DFT results

cubic manganese hexafluorozirconate was studied in PET-OMat corrected by r2SCAN, where its difference between the largest and the smallest expansion along the cell's axes, from 300 K to 800 K, in dynamics under a potential corrected by DFT equals 0.0 10⁻⁶/K.